{"formula": "orthorhombic Sn2TeSe3", "sg": "Pmn21", "xc": "r²SCAN+rVV10", "partial DOS of Sn 5s states at EF per eV and Sn atom": 0.008, "partial DOS of Sn 5p states at EF per eV and Sn atom": 0.003, "partial DOS of Te 5s states at EF per eV and Te atom": 0.001, "partial DOS of Te 5p states at EF per eV and Te atom": 0.091, "partial DOS of Se 4p states at EF per eV and Se atom": 0.016}
{"formula": "hexagonal Ru-Pt compound Ru3Pt", "sg": "P-6m2", "xc": "r2SCAN", "partial DOS of Ru 4d states at EF per eV and Ru atom": 0.67, "partial DOS of Pt 5d states at EF per eV and Pt atom": 0.82}
{"formula": "monoclinic Y-Au-Ga compound Y2AuGa3", "sg": "Cm", "xc": "r2SCAN", "partial DOS of Y 4d states at EF per eV and Y atom": 0.83, "partial DOS of Au 5d states at EF per eV and Au atom": 0.093, "partial DOS of Ga 4s states at EF per eV and Ga atom": 0.026, "partial DOS of Ga 4p states at EF per eV and Ga atom": 0.23}
{"formula": "Ta3FeRu2", "sg": "Cmmm", "xc": "r2SCAN", "partial DOS of Ta 5d states at EF per eV and Ta atom": 0.49, "partial DOS of Fe 3d states at EF per eV and Fe atom": 0.28, "partial DOS of Ru 4d states at EF per eV and Ru atom": 0.38}
{"formula": "CuAu6Al", "sg": "I4/mmm", "xc": "r2SCAN", "partial DOS of Cu 3d states at EF per eV and Cu atom": 0.079, "partial DOS of Au 5d states at EF per eV and Au atom": 0.072, "partial DOS of Al 3p states at EF per eV and Al atom": 0.35}
{"formula": "monoclinic Y-Ir-Cu compound Y2IrCu2", "sg": "C2/c", "xc": "r2SCAN", "partial DOS of Y 4d states at EF per eV and Y atom": 0.64, "partial DOS of Ir 5d states at EF per eV and Ir atom": 0.26, "partial DOS of Cu 3d states at EF per eV and Cu atom": 0.063}
{"formula": "orthorhombic Ba-Y-Pd-Al compound BaYPd2Al4", "sg": "Amm2", "xc": "r2SCAN", "partial DOS of Ba 5d states at EF per eV and Ba atom": 0.68, "partial DOS of Y 4d states at EF per eV and Y atom": 1.04, "partial DOS of Pd 4d states at EF per eV and Pd atom": 0.14, "partial DOS of Al 3p states at EF per eV and Al atom": 0.47}
{"formula": "hexagonal titanium rhodium carbide Ti3RhC2", "sg": "P63/mmc", "xc": "r2SCAN", "partial DOS of Ti 3d states at EF per eV and Ti atom": 0.35, "partial DOS of Rh 4d states at EF per eV and Rh atom": 0.43, "partial DOS of C 2p states at EF per eV and C atom": 0.041}
{"formula": "orthorhombic lanthanum gold silicide LaAu4Si2", "sg": "Cmmm", "xc": "r2SCAN", "partial DOS of La 5d states at EF per eV and La atom": 0.42, "partial DOS of La 4f states at EF per eV and La atom": 0.12, "partial DOS of Au 5d states at EF per eV and Au atom": 0.082, "partial DOS of Si 3p states at EF per eV and Si atom": 0.27}
{"formula": "monoclinic Ba-Ir-Ga-Sn compound Ba2Ir2GaSn3", "sg": "Cm", "xc": "r2SCAN", "partial DOS of Ba 5d states at EF per eV and Ba atom": 0.53, "partial DOS of Ir 5d states at EF per eV and Ir atom": 0.61, "partial DOS of Ga 4s states at EF per eV and Ga atom": 0.046, "partial DOS of Ga 4p states at EF per eV and Ga atom": 0.46, "partial DOS of Sn 5s states at EF per eV and Sn atom": 0.040, "partial DOS of Sn 5p states at EF per eV and Sn atom": 0.44}
{"formula": "τ-Ni20Al3B6", "xc": "r2SCAN", "partial DOS of Ni 3d states at EF per eV and Ni atom": 0.50, "partial DOS of Al 3p states at EF per eV and Al atom": 0.21, "partial DOS of B 2p states at EF per eV and B atom": 0.19}
{"formula": "rhombohedral titanium cobalt gallium germanide Ti2Co4GaGe", "sg": "R-3m", "xc": "r2SCAN", "partial DOS of Ti 3d states at EF per eV and Ti atom": 0.46, "partial DOS of Co 3d states at EF per eV and Co atom": 0.28, "partial DOS of Ga 4s states at EF per eV and Ga atom": 0.011, "partial DOS of Ga 4p states at EF per eV and Ga atom": 0.23, "partial DOS of Ge 4s states at EF per eV and Ge atom": 0.014, "partial DOS of Ge 4p states at EF per eV and Ge atom": 0.15}
{"formula": "rhombohedral niobium molybdenum selenide Nb4MoSe10", "sg": "R3m", "xc": "r²SCAN+rVV10", "partial DOS of Nb 4d states at EF per eV and Nb atom": 0.85, "partial DOS of Mo 4d states at EF per eV and Mo atom": 0.088, "partial DOS of Se 4p states at EF per eV and Se atom": 0.097}
{"formula": "La2CoRu", "sg": "P21/m", "xc": "r2SCAN", "partial DOS of La 5d states at EF per eV and La atom": 0.55, "partial DOS of La 4f states at EF per eV and La atom": 0.050, "partial DOS of Co 3d states at EF per eV and Co atom": 0.59, "partial DOS of Ru 4d states at EF per eV and Ru atom": 0.42}
{"formula": "Hf3Mo2Au", "sg": "P4/mmm", "xc": "r2SCAN", "partial DOS of Hf 5d states at EF per eV and Hf atom": 0.56, "partial DOS of Mo 4d states at EF per eV and Mo atom": 1.24, "partial DOS of Au 5d states at EF per eV and Au atom": 0.11}
{"formula": "orthorhombic rubidium niobium selenide RbNbSe3", "sg": "Cmc21", "xc": "r²SCAN+rVV10", "partial DOS of Nb 4d states at EF per eV and Nb atom": 0.10, "partial DOS of Se 4p states at EF per eV and Se atom": 0.088}